Computed values

| Compound | Space group | Theory | Result |
|---|---|---|---|
| LaAu3SnAl | P2/m | PBE | unit cell volume 132.0 Å³; number of atoms in the cell 6 |
| tetragonal lanthanum nickel phosphide (LaNi2P2) | I4/mmm, #139 | MACE-MPA-0 (machine-learned potential) | unit cell volume (10 atoms) 152.9 Å³ |
| Sr3Hg2P4 | C2/m | LDA | unit cell volume (18 atoms) 414.6 Å³; volume per atom 23.03 Å³ |
| chalcopyrite copper indium disulfide | - | HSE06 | unit cell volume 344.7 Å³; number of atoms in the cell 16; volume per atom 21.54 Å³ |
| hexagonal LaCu2Sn3 intermetallic | P6/mmm, #191 | SG4 | unit cell volume (6 atoms) 131.8 Å³ |
| BaRhSi2 | R-3m | LDA | unit cell volume (hexagonal axes, 12 atoms) 249.6 Å³; volume per atom 20.80 Å³ |
| tetragonal manganese zinc telluride (MnZn3Te4) | P-42m, #111 | PET-OMat-S (machine-learned potential) | unit cell volume 240.2 Å³; number of atoms in the cell 8 |
| WP | I41md | PBE | unit cell volume 118.0 Å³; number of atoms in the cell 8 |
| tetragonal ThSbTe | P4/nmm, #129 | r²SCAN+rVV10 | unit cell volume 178.9 Å³; number of formula units Z 2 |
| tetragonal calcium bismuth fluoride (Ca2BiF) | P4/nmm, #129 | r²SCAN+D3(BJ)-ATM+SOC | unit cell volume 190.3 Å³; number of atoms in the cell 8 |
| TaNb2V3N6 | Pm | PBEsol | unit cell volume (Z = 1) 115.0 Å³; volume per atom 9.583 Å³ |
| monoclinic Na10In2Se7S | Pm, #6 | PBEsol | unit cell volume 510.9 Å³; number of atoms in the cell 20; volume per atom 25.55 Å³ |
| orthorhombic zinc monosulfide | Cmcm, #63 | LDA | unit cell volume 134.8 Å³; number of atoms in the cell 8 |
| monoclinic indium tin oxide (In2Sn2O5) | P2_1/m, #11 | r²SCAN+rVV10 | unit cell volume (18 atoms) 285.1 Å³ |
| rhombohedral ordered Sc0.5In0.5N | R-3m, #166 | PBEsol | unit cell volume (hexagonal axes) 142.6 Å³; number of atoms in the cell 12 |
| MgLa2O4 | I4/mmm | r²SCAN+rVV10 | unit cell volume (Z = 2) 187.6 Å³ |
| trigonal NbTa2Mo6 intermetallic | P-31m, #162 | LAK | unit cell volume 153.9 Å³; number of formula units Z 1 |
| NaHSe | R-3m | SCAN0 | unit cell volume (hexagonal axes) 340.9 Å³; number of atoms in the cell 18; volume per atom 18.94 Å³ |
| orthorhombic lithium niobium selenide (LiNb2Se4) | Pnnm, #58 | r2SCAN | unit cell volume 289.1 Å³; number of atoms in the cell 14 |
| Cs2Rb2HgSb2 | R-3m | PBEsol | unit cell volume (hexagonal axes) 1064 Å³; number of formula units Z 3; volume per atom 50.65 Å³ |
| Sr4PdAu3 | Pmm2 | PBEsol | unit cell volume (Z = 1) 223.9 Å³ |
| monoclinic BiSbNb2O8 | Cm, #8 | HSE06 | unit cell volume 339.2 Å³; number of atoms in the cell 24 |
| rhombohedral In4B3P6Sb | R3m, #160 | HSE06 | unit cell volume (hexagonal axes) 854.7 Å³; number of formula units Z 3; volume per atom 20.35 Å³ |
| SrMg2As2 | P-3m1 | r²SCAN+rVV10 | unit cell volume 123.9 Å³; number of atoms in the cell 5 |